Simulation summary

DFT (LDA) predicts that a Pb3SnSe4(110) slab [P4/mmm, no. 123] (6.1 Å thick film) (remark: doubtful: it includes the strain energy of another functional's geometry) has a surface energy of 0.27 J/m2.
DFT (r2SCAN) predicts that ZnHfN2 [P3m1] has a κ_lat along the a axis at 300 K from the phonon Boltzmann equation in r2SCAN of 9.53 W/m·K, a κ_lat,b (300 K, BTE, r2SCAN) of 9.53 W/m·K, a κph ∥ c (300 K, BTE, r2SCAN) of 7.36 W/m·K, a κ-weighted median phonon MFP (r2SCAN, BTE, 300 K) of 35.6 nm, a Tr(κL)/3 of the isotopically pure material at 300 K (BTE, r2SCAN functional) of 8.92 W/m·K and a fractional four-phonon contribution to the inverse lifetime of heat-carrying phonons at 300 K from Boltzmann transport theory at the r2SCAN level of 9.0 %.
DFT (r2SCAN) predicts that Zr2PtZn [Amm2, no. 38] has a shear elastic modulus of 49.7 GPa, a Young's modulus (Y) of 133 GPa, a Poisson's coefficient ν of 0.34, a theoretical density of 9.70 g/cm3, a modulus of hydrostatic compression of 140 GPa and a universal anisotropy index (5G_V/GR + KV/KR − 6) of 2.0.
PET-OMAD-S (machine-learned potential) predicts that GaAl2Sb3 [C222_1, no. 20] has a θD^el of 266.0 K.
DFT (r2SCAN) gives Zr3Cu4Si2 [P-62m, no. 189] an interband contribution to ε2 at 3 eV of 14 and an interband contribution to ε2 at 5 eV of 10.
OFR2 predicts that the (10-10) surface of Pd6Sn2Si [P-62m] (6.0 Å film) has a theoretical band gap Eg of 0.00 eV.
hybrid DFT (HSE06) predicts that Cs2La2TeS3 [P3m1, no. 156] has a theoretical smallest direct band-gap energy Eg,dir of 2.65 eV, a theoretical electronic band gap Eg with SOC included of 1.89 eV and a theoretical Eg^dir (with SOC) of 2.57 eV.
PBE0 predicts that the Mo(In)-F(O) complex in bixbyite In2O3 has a pair binding energy (F(O)^{+} + Mo(In)^{3+} ⇌ (F(O)-Mo(In))^{4+}, positive if bound) of -1.13 eV, a pair binding energy (F(O)^{+} + Mo(In)^{2+} ⇌ (F(O)-Mo(In))^{3+}, positive if bound) of -0.82 eV and a pair binding energy (F(O)^{+} + Mo(In)^{+} ⇌ (F(O)-Mo(In))^{2+}, positive if bound) of -0.48 eV.
r2SCAN+U predicts that Cs2TlUCl6 [Pmmn, no. 59] has a formation energy per atom of -2.06 eV atom⁻¹.
PET-OMat-S (machine-learned potential) gives Al substituting for Zn in Sr5Mg4Zn [P4/mmm] (1 in 4) a substitutional energy of 0.12 eV.
r2SCAN + SOC gives holes in AgZn2InS4 [I-42m, no. 121] a Seebeck coefficient α for a doping density of 1e+18/cm³ at 300 K of 584 μV K⁻¹, a Seebeck coefficient α for a doping density of 1e+19/cm³ at 300 K of 387 μV K⁻¹, a Seebeck coefficient α for a doping density of 1e+20/cm³ at 300 K of 203 μV K⁻¹ and a Seebeck coefficient α for a doping density of 1e+21/cm³ at 300 K of 86 μV K⁻¹.
DD-RSH-CAM predicts that the Cd(Mg) defect in MgCd3O4 [Pmmm, no. 47] (remark: further charges may be stable) has a (2+/0) CTL above the VBM of 0.02 eV and a (2+/0) CTL below the CBM of 2.06 eV.
DFT (r2SCAN) predicts that Ca2PdAlO6 [P2_1/c, no. 14] has an unscreened free-electron (Drude) plasma energy of 1.63 eV, an αs (opaque sample) of 76 %, a T_vis of a 10 nm film of 68 %, a width of the energy range where the principal components of Re ε differ in sign of 0.00 eV and an average interband dielectric loss factor ε″ over the 800–2500 nm band of 1.9.
r2SCAN shifted to the HSE06 gap gives cubic Cu3N a static index of refraction (electronic only) of 3.18, a clamped-ion dielectric permittivity ε(∞) of 10.1, a refractive index at 589 nm of 4.30, an energy at which direct absorption first reaches 1 per micrometre of 1.66 eV, a theoretical absorption onset relative to the band gap of 0.79 eV and an energy at which direct absorption first reaches 10 per micrometre of 1.79 eV.
DFT (r2SCAN) predicts that Ca3MgAg8 [R3m, no. 160] has an interband contribution to ε2 at 3 eV of 3.8 and an interband contribution to ε2 at 5 eV of 3.6.
DFT (r2SCAN) gives LuAu2 [I4/mmm, no. 139] a DOS at EF with SOC of 0.32 per eV per atom.